Task: estimate the r²SCAN+rVV10 result for monolayer PtTe2 on TaN(100) (remark: the sheet didn't stay whole).
Answer: sheet-to-surface distance 2.81 angstrom, contact work function 3.15 eV and E_vac(with sheet) − E_vac(without sheet) 1.37 eV

Task: estimate the r²SCAN+rVV10 result for Pd (001)/HfO2 (110) (polar orthorhombic hafnia structure).
Answer: separation between the metal and substrate slabs 2.08 angstrom

Q: What does r²SCAN+rVV10 give for Ti (0001)/RuO2 (100) (rutile structure)?
A: The separation between the metal and substrate slabs is 0.79 angstrom.

Task: estimate the r²SCAN+rVV10 result for Pt (001)/HfO2 (001) (baddeleyite structure).
Answer: separation between the metal and substrate slabs 1.53 angstrom

Task: estimate the r²SCAN+rVV10 result for Cd (0001)/Li2SiO3 (100) (lithium metasilicate structure).
Answer: separation between the metal and substrate slabs 2.72 angstrom

Task: estimate the r²SCAN+rVV10 result for GeS monolayer contacted by NbN (100) (remark: the sheet didn't stay whole).
Answer: sheet-to-surface distance 2.608 angstrom, contact work function 3.212 eV and E_vac(with sheet) − E_vac(without sheet) 0.643 eV

Q: What does r²SCAN+rVV10 give for Al (001)/ZrO2 (210) (polar orthorhombic hafnia structure)?
A: The separation between the metal and substrate slabs is 2.06 angstrom.

Task: estimate the r²SCAN+rVV10 result for AgMg(110) on Al-ended LiAlO2(101) (γ-LiAlO2 structure).
Answer: separation between the metal and substrate slabs 1.61 angstrom

Q: What does r²SCAN+rVV10 give for Sr (111)/ThO2 (110) (fluorite structure)?
A: The separation between the metal and substrate slabs is 2.38 angstrom.

Task: estimate the r²SCAN+rVV10 result for Co (0001)/MgGa2O4 (001) (spinel structure).
Answer: separation between the metal and substrate slabs 2.24 angstrom

Task: estimate the r²SCAN+rVV10 result for Ir (111)/NaF (001) (rock salt structure).
Answer: separation between the metal and substrate slabs 3.03 angstrom

Q: What does r²SCAN+rVV10 give for Ni (001)/C (001) (diamond structure)?
A: The separation between the metal and substrate slabs is 1.68 angstrom.